Simulation summary

tetragonal SnLuO in P4/nmm, No. 129 by DFT (PBEsol) => unit cell volume 112.3 Å³, number of formula units Z 2, volume per atom 18.71 Å³
Cu2SeBr2 in Pmmm by DFT-LDA (remark: doubtful: it relaxed to a cell whose proportions differ from the given one's by over 8%) => conventional cell volume 119.0 Å³, number of formula units Z 1, volume per atom 23.81 Å³
RbLi6IrO6 in R-3m by r2SCAN meta-GGA => conventional cell volume (hexagonal axes, 42 atoms) 418.3 Å³
MgMnSn2O6 in R3 by SevenNet-l3i5 (machine-learned potential) => unit cell volume (hexagonal axes) 364.4 Å³, number of atoms in the cell 30
cubic TlBiS2 (thallium bismuth disulfide) in Fd-3m, No. 227 by DFT (PBE) => unit cell volume 1763 Å³, number of formula units Z 16
trigonal RhK2O2F in P-3m1, No. 164 by SevenNet-0 (machine-learned potential) => cell volume 88.18 Å³, number of formula units Z 1
hexagonal Pt2Ge in P63/mmc, No. 194 by SevenNet-0 (machine-learned potential) (remark: doubtful: it relaxed to a cell whose proportions differ from the given one's by over 8%) => cell volume 94.71 Å³, number of atoms in the cell 6
tetragonal Ga2AlN3 in I-4m2, No. 119 by DFT (PBEsol) => unit cell volume (12 atoms) 132.8 Å³, volume per atom 11.06 Å³
monoclinic InPt2IrBa8 in P2/m, No. 10 by r2SCAN meta-GGA => unit-cell volume 556.6 Å³, number of formula units Z 1
orthorhombic Co3W2 in Fdd2, No. 43 by PET-OMat-S (machine-learned potential) => conventional cell volume (Z = 8) 504.8 Å³, volume per atom 12.62 Å³
tetragonal PtCo2S3 in P-4m2, No. 115 by r²SCAN+rVV10 => cell volume 213.0 Å³, number of atoms in the cell 12
rhombohedral Sc2SeS in R3m, No. 160 by HSE06 hybrid DFT => cell volume V (hexagonal axes) 225.4 Å³, number of formula units Z 3
hexagonal AlScLa3S7 in P63, No. 173 by r2SCAN meta-GGA => conventional cell volume 567.1 Å³, number of formula units Z 2
4H-elemental silver by r2SCAN meta-GGA => volume of the unit cell 69.29 Å³, number of atoms in the cell 4
monoclinic MoTa2HfC3 in Cm, No. 8 by DFT (PBEsol) => cell volume 170.0 Å³, number of formula units Z 2
hexagonal MnTa4S8 in P63/mmc, No. 194 by DFT (PBE) => conventional cell volume 482.8 Å³, number of atoms in the cell 26